DFT results

compound, symmetry, functional, mean Bader charge (Sb) [e], mean Bader charge (Te) [e], mean Bader charge (O) [e]
SbTe₃O₈, Ia3̄, r2SCAN, 2.66, 2.39, -1.23